We ran DFT-r2SCAN on LuCu6O8I [Fm-3m] and found that its computed E_CBM − E_VBM in the gapped spin channel is 0.68 eV. We ran DFT-r2SCAN on Sr2ScIrO6 [C2/m] and found that its computed E_CBM − E_VBM in the gapped spin channel is 3.07 eV.